Calculated properties

crystal & symmetry & case & theory & remark & E$_f$ [eV/atom] \\
\hline
Ti$_2$MoN$_3$ & P$\bar{3}$m1 & - & r2SCAN meta-GGA & - & -1.37 \\
Ag2CdSiO4 & I-4 & - & r2SCAN meta-GGA & - & -1.46 \\
CsRbAuP & P21/m & - & DFT (PBEsol) & - & -0.46 \\
O-phase Ti$_2$NbAl & - & - & r2SCAN meta-GGA & - & -0.30 \\
Sr$_4$CuAuBi$_2$ & P4/mmm & 1 + 1 superlattice & r2SCAN meta-GGA & - & -0.77 \\
YbIn & Pm-3m & - & r2SCAN meta-GGA & - & -0.62 \\
Cs3AgAuCl2Br3 & I4mm & - & HSE06 hybrid DFT & - & -1.31 \\
CoAl6Ge2 & P-62m & - & HSE06 hybrid DFT & doubtful: it includes the strain energy of another functional's geometry & -0.12 \\
ScRh$_2$Sn & P4/mmm & - & r2SCAN meta-GGA & - & -0.88 \\
Sr$_4$YbF$_{10}$ & I4/mmm & - & r2SCAN meta-GGA & - & -4.19 \\
Fr3KBr3Cl & Amm2 & - & r2SCAN meta-GGA & - & -2.05 \\
Zr8Co3Ni & P422 & - & PET-OMat-S (machine-learned potential) & - & -0.28 \\
LaTi$_2$InC & P4/mmm & - & DFT-LDA & doubtful: it includes the strain energy of another functional's geometry & -0.15 \\
CdC$_6$O$_2$N$_{10}$H$_8$ & P2$_1$/c & - & r²SCAN+rVV10 & - & -0.21 \\
Ag$_2$CrF$_8$ & P$\bar{1}$ & - & r2SCAN meta-GGA & - & -1.92 \\
GaAl$_2$N$_2$Sb & P2$_1$ & - & DFT-LDA & - & -0.68 \\
Zr$_4$SiC$_2$ & Cmcm & - & PET-MAD-S 1.6 (machine-learned potential) & - & -0.95 \\
NiPt$_2$Pd & P4/mmm & - & r2SCAN meta-GGA & - & -0.13 \\
Zn$_2$(CO$_3$)S & Pna2$_1$ & - & r²SCAN+rVV10 & - & -1.32 \\
NaTl2CeI6 & R3, no. 146 & - & r²SCAN+U & - & -1.28 \\
Bi$_2$TaNbO$_8$ & P2 & 1 + 1 superlattice & DFT (PBEsol) & - & -2.27 \\
Na$_2$LiUO$_4$ & I4/mmm & - & r²SCAN+U & - & -2.68 \\
KYbPS$_4$ & Pnma & - & r²SCAN+rVV10 & - & -1.31 \\
Y$_3$Mg$_3$Zn$_2$Al & P$\bar{6}$2m & - & r2SCAN meta-GGA & - & -0.30 \\
YCu$_3$Pd$_4$O$_{12}$ & Im$\bar{3}$ & - & r²SCAN+U & - & -1.06 \\
NbHTeS & R3m & - & r²SCAN+rVV10 & - & -0.77 \\
PdTi6N4 & Cmcm & - & r2SCAN meta-GGA & - & -1.57 \\
Hf$_3$TiN$_4$ & Pm$\bar{3}$m & - & DFT (PBEsol) & - & -1.86 \\
BaMg(TeO$_3$)$_2$ & R$\bar{3}$ & - & r2SCAN meta-GGA & - & -1.74 \\
Rb$_2$RhF$_8$ & C2/m & - & r2SCAN meta-GGA & - & -2.02 \\
Pd$_9$AgAu$_2$ & P$\bar{3}$m1 & - & HSE06 hybrid DFT & - & -0.08 \\
Sr$_2$Ni$_2$In & Immm & - & r2SCAN meta-GGA & - & -0.14 \\